First-principles data

Compound & Symmetry & System & Theory & Result \\
\hline
PdCoS$_{3}$ & #161 & - & PBEsol+DMFT & γ 10.230 mJ/(mol K²) \\
InPd$_{9}$Fe$_{2}$ & #123 & - & r2SCAN & E_above_hull 12 meV per atom; E$_{coh}$ 4.31 eV/atom; Fermi-level density of states 0.53 per eV per atom; bare Sommerfeld coefficient 15.0 mJ/(mol K²); theoretical density 10.99 g/cm^3 \\
Ag$_{4}$Te$_{3}$ & #227 & - & r2SCAN+rVV10 & E_above_hull 133 meV per atom; E$_{coh}$ 2.82 eV/atom; Fermi-level density of states 0.19 per eV per atom; bare Sommerfeld coefficient 3.08 mJ/(mol K²); theoretical density 6.88 g/cm^3; formation energy per atom including spin-orbit coupling 0.069 eV/atom \\
hexagonal Ir$_{2}$YBa$_{3}$O$_{9}$ & - & - & r2SCAN & constant-volume heat capacity (Cv, 50 K) 78 J/(mol K); constant-volume heat capacity (Cv, 100 K) 160 J/(mol K); constant-volume heat capacity (Cv, 200 K) 260 J/(mol K); constant-volume heat capacity (Cv, 298 K) 308 J/(mol K); constant-volume heat capacity (Cv, 600 K) 354 J/(mol K); constant-volume heat capacity (Cv, 1000 K) 366 J/(mol K) \\
AlNiMnTi & #216 & - & r2SCAN & E_above_hull 78 meV per atom; E$_{coh}$ 4.43 eV/atom; Fermi-level density of states 0.04 per eV per atom; bare Sommerfeld coefficient 0.36 mJ/(mol K²); theoretical density 6.30 g/cm^3 \\
GaNi$_{2}$Pd & #123 & fixed PdNi$_{2}$Al cell & PBEsol+DMFT & γ 24.952 mJ/(mol K²) \\
half-Heusler RhScTe & - & - & PBEsol & lowest zone-centre optic mode frequency (negative when imaginary) 179.7 cm⁻¹; average linear thermal expansion coefficient at 300 K 9.289 ppm/°C; Grüneisen γ(300 K) 1.811; molar heat capacity at constant pressure and 300 K 71.52 J/(mol K); standard entropy at 298.15 K 96.96 J/(mol K) \\
PtV$_{3}$N & #221 & - & PBEsol & lowest zone-centre optic mode frequency (negative when imaginary) 152.3 cm⁻¹; average linear thermal expansion coefficient at 300 K 6.852 ppm/°C; Grüneisen γ(300 K) 1.884; molar heat capacity at constant pressure and 300 K 106.80 J/(mol K); standard entropy at 298.15 K 127.25 J/(mol K) \\